Simulation summary

Hg3In3AsP2Se3 (Cm) was studied in DFT (PBEsol), where its cell volume (24 atoms) equals 657.9 Å³.